Computed values

Task: estimate the PBEsol result for In2Ga2P3Sb [Cmm2].
Answer: VRH shear modulus G 33.79 GPa, Hill Young's modulus E_H 86.37 GPa, isotropic Poisson ratio (VRH) 0.278, Vickers hardness (empirical model) 5.103 GPa, longitudinal sound speed in the polycrystalline material 4.730 km/s and polycrystalline shear wave velocity 2.623 km/s